{"formula": "Pd3In2S2", "sg": "R-3m, No. 166", "xc": "r2SCAN meta-GGA", "B_0 [GPa]": 78}
{"formula": "CoSi(100) on a TaNi3(010) substrate", "xc": "r2SCAN+rVV10", "interface separation energy [J/m²]": 4.90, "shortest interatomic distance across the interface [angstrom]": 2.12, "work function of the film minus that of the substrate [eV]": -0.242}
{"formula": "CrSiTe3", "sg": "R-3, No. 148", "case": "calculated at 600 K", "xc": "r2SCAN+rVV10", "cutoff frequency for 50% of the phonon heat transport [1/cm]": 44, "cutoff frequency for 90% of the phonon heat transport [1/cm]": 78}
{"formula": "MgCdTe2", "sg": "Pmc2_1, No. 26", "case": "Cd_i", "xc": "r2SCAN+rVV10 with HSE06 band edges", "remark": "further charges may be stable", "300 K emission peak width (FWHM) for capture of a VBM hole by the 0 charge state [eV]": 0.28}